PBEsol+DMFT run on SnZrTiC in P63mc, No. 186, lattice parameters set to ScZrSnC values finished: Sommerfeld coefficient γ = 5.332 mJ/(mol K²)
PBEsol+DMFT run on AlRh4Mg2Si in P4/mmm, No. 123 finished: Sommerfeld coefficient γ = 3.584 mJ/(mol K²)
DFT-r2SCAN run on Zn2Pd8Co in C2/m, No. 12 finished: distance to the convex hull = 32 meV/atom, energy of cohesion = 3.92 eV per atom, DOS(E_F) = 0.60 per eV per atom, band value of the electronic specific heat coefficient = 15.7 mJ/(mol K²), mass density = 10.92 g/cm3
PBEsol+DMFT run on Ag3Pt6Ru in P3m1, No. 156 finished: Sommerfeld coefficient γ = 26.29 mJ/(mol K²)
DFT-r2SCAN run on BiAg2SbSe4 in I-4m2, No. 119 finished: distance to the convex hull = 49 meV/atom, energy of cohesion = 2.82 eV per atom, DOS(E_F) = 0.08 per eV per atom, band value of the electronic specific heat coefficient = 1.52 mJ/(mol K²), mass density = 7.32 g/cm3, spin-orbit-corrected formation energy per atom = -0.201 eV per atom
PBEsol+DMFT run on SnNi2Y2 in Immm, No. 71 finished: Sommerfeld coefficient γ = 7.765 mJ/(mol K²)
r2SCAN+U run on V6MgO15 in Cm, No. 8 finished: distance to the convex hull = 44 meV/atom, DOS(E_F) = 0.05 per eV per atom, band value of the electronic specific heat coefficient = 2.6 mJ/(mol K²), mass density = 3.52 g/cm3
PBEsol+DMFT run on Fe2PdMn6 in C2/m, +0.8% biaxial strain in the (001) plane (remark: not the ground state) finished: Sommerfeld coefficient γ = 92.70 mJ/(mol K²)
r2SCAN+U run on CrPtCuO6 in C2/c, No. 15 finished: distance to the convex hull = 175 meV/atom, DOS(E_F) = 0.44 per eV per atom, band value of the electronic specific heat coefficient = 9.27 mJ/(mol K²), mass density = 7.36 g/cm3, spin-orbit-corrected formation energy per atom = -0.986 eV per atom
DFT-r2SCAN run on β-zinc orthoarsenite (Zn3As2O6) finished: vibrational entropy S_vib at T = 50 K = 28 J/(mol K), vibrational entropy S_vib at T = 100 K = 81 J/(mol K), vibrational entropy S_vib at T = 200 K = 178 J/(mol K), vibrational entropy S_vib at T = 298 K = 256 J/(mol K), vibrational entropy S_vib at T = 600 K = 422 J/(mol K), vibrational entropy S_vib at T = 1000 K = 556 J/(mol K)
PBEsol+DMFT run on TaCo6Ti5 in Cmmm, at 10 GPa finished: Sommerfeld coefficient γ = 55.80 mJ/(mol K²)
r2SCAN+rVV10 run on InBi2 in P6/mmm finished: distance to the convex hull = 101 meV/atom, energy of cohesion = 2.51 eV per atom, DOS(E_F) = 0.47 per eV per atom, band value of the electronic specific heat coefficient = 3.33 mJ/(mol K²), mass density = 9.67 g/cm3, spin-orbit-corrected formation energy per atom = 0.080 eV per atom
PBEsol+DMFT run on Ni3Co3Cr2S8 in F222, No. 22 finished: Sommerfeld coefficient γ = 128.82 mJ/(mol K²)
DFT-r2SCAN run on Mg2InSbO6 in R3 finished: C_V at 50 K = 17 J/(mol K), C_V at 100 K = 60 J/(mol K), C_V at 200 K = 141 J/(mol K), C_V at 298 K = 185 J/(mol K), C_V at 600 K = 230 J/(mol K), C_V at 1000 K = 242 J/(mol K)
PBEsol+DMFT run on CoHfGe in Pnma, No. 62, +1.2% (001) biaxial strain finished: Sommerfeld coefficient γ = 6.846 mJ/(mol K²)
DFT-r2SCAN run on Ag4RuY5 in P4/mmm, No. 123 finished: distance to the convex hull = 14 meV/atom, energy of cohesion = 4.18 eV per atom, DOS(E_F) = 0.62 per eV per atom, band value of the electronic specific heat coefficient = 14.7 mJ/(mol K²), mass density = 7.08 g/cm3
PBEsol+DMFT run on Rh2Co3 in R-3m, (10-11) surface, 4.5 Å film finished: Sommerfeld coefficient γ = 114.10 mJ/(mol K²)
r2SCAN+U run on CdMn7O12 in Im-3 finished: vibrational entropy S_vib at T = 50 K = 30 J/(mol K), vibrational entropy S_vib at T = 100 K = 102 J/(mol K), vibrational entropy S_vib at T = 200 K = 264 J/(mol K), vibrational entropy S_vib at T = 298 K = 406 J/(mol K), vibrational entropy S_vib at T = 600 K = 712 J/(mol K), vibrational entropy S_vib at T = 1000 K = 956 J/(mol K)
r2SCAN+U run on PtCu3O6 in P1, No. 1 finished: distance to the convex hull = 102 meV/atom, DOS(E_F) = 0.15 per eV per atom, band value of the electronic specific heat coefficient = 3.5 mJ/(mol K²), mass density = 7.88 g/cm3, spin-orbit-corrected formation energy per atom = -0.614 eV per atom
DFT-r2SCAN run on AlPd2ScSr in I-4m2, No. 119 finished: distance to the convex hull = 67 meV/atom, energy of cohesion = 4.25 eV per atom, DOS(E_F) = 0.64 per eV per atom, band value of the electronic specific heat coefficient = 7.55 mJ/(mol K²), mass density = 5.68 g/cm3
DFT-r2SCAN run on SnScCa in P4/nmm, No. 129 finished: distance to the convex hull = 12 meV/atom, energy of cohesion = 3.83 eV per atom, DOS(E_F) = 0.16 per eV per atom, band value of the electronic specific heat coefficient = 1.14 mJ/(mol K²), mass density = 3.94 g/cm3, spin-orbit-corrected formation energy per atom = -0.708 eV per atom
DFT-r2SCAN run on Rh3Zn2Sn in P4/mmm finished: distance to the convex hull = 73 meV/atom, energy of cohesion = 4.22 eV per atom, DOS(E_F) = 0.24 per eV per atom, band value of the electronic specific heat coefficient = 3.48 mJ/(mol K²), mass density = 10.73 g/cm3, spin-orbit-corrected formation energy per atom = -0.467 eV per atom
DFT-r2SCAN run on FeCo2Si in Fm-3m, No. 225 finished: Cp at 300 K = 89.2 J/(mol K), specific heat capacity at 300 K = 0.443 J/g·K, electronic heat capacity = 0.4 J/(mol K)
DFT-r2SCAN run on Ni12CeB6 in Cmc21, No. 36 finished: distance to the convex hull = 0.0 meV/atom, energy of cohesion = 5.50 eV per atom, DOS(E_F) = 0.54 per eV per atom, band value of the electronic specific heat coefficient = 24.3 mJ/(mol K²), mass density = 7.90 g/cm3